{"compound": "cubic Ca6HfO8", "space_group": "Fm-3m", "method": "harmonic phonons in HSE06 (as a correction to r2SCAN's)", "vibrational entropy at 298 K by HSE06 [J/(mol K)]": 300, "harmonic heat capacity at 298 K by HSE06 [J/(mol K)]": 308, "ratio of the lowest phonon gap's upper edge to its lower (1 if there is no gap) by HSE06": 1.04, "highest phonon at Γ without the LO shift by HSE06 [cm⁻¹]": 625, "most imaginary phonon (negative, or 0 if there is none) by HSE06 [cm⁻¹]": 0, "lowest optical phonon at Γ (negative if imaginary) by HSE06 [cm⁻¹]": 119}
{"compound": "β-VTeO4", "space_group": "P21/c", "method": "harmonic phonons in HSE06+D3 (with PBEsol+U's Born charges)", "vibrational entropy at 298 K by HSE06 [J/(mol K)]": 114.0, "harmonic heat capacity at 298 K by HSE06 [J/(mol K)]": 108.0, "lowest phonon among the waves that double the cell (negative if imaginary) by HSE06 [cm⁻¹]": 29, "ratio of the lowest phonon gap's upper edge to its lower (1 if there is no gap) by HSE06": 1.04, "highest phonon at Γ without the LO shift by HSE06 [cm⁻¹]": 981, "most imaginary phonon (negative, or 0 if there is none) by HSE06 [cm⁻¹]": 0}
{"compound": "monoclinic Mg2Ge3O8", "space_group": "C2/m", "method": "harmonic phonons in HSE06 (as a correction to r2SCAN's)", "vibrational entropy at 298 K by HSE06 [J/(mol K)]": 183, "harmonic heat capacity at 298 K by HSE06 [J/(mol K)]": 226, "ratio of the lowest phonon gap's upper edge to its lower (1 if there is no gap) by HSE06": 1, "highest phonon at Γ without the LO shift by HSE06 [cm⁻¹]": 776, "most imaginary phonon (negative, or 0 if there is none) by HSE06 [cm⁻¹]": 0, "lowest optical phonon at Γ (negative if imaginary) by HSE06 [cm⁻¹]": 179}
{"compound": "orthorhombic BaGa2B2O7", "space_group": "Cmcm", "method": "harmonic phonons in HSE06 (as a correction to r2SCAN's)", "vibrational entropy at 298 K by HSE06 [J/(mol K)]": 217, "harmonic heat capacity at 298 K by HSE06 [J/(mol K)]": 197, "ratio of the lowest phonon gap's upper edge to its lower (1 if there is no gap) by HSE06": 1.02, "highest phonon at Γ without the LO shift by HSE06 [cm⁻¹]": 1407, "most imaginary phonon (negative, or 0 if there is none) by HSE06 [cm⁻¹]": 0, "lowest optical phonon at Γ (negative if imaginary) by HSE06 [cm⁻¹]": 62}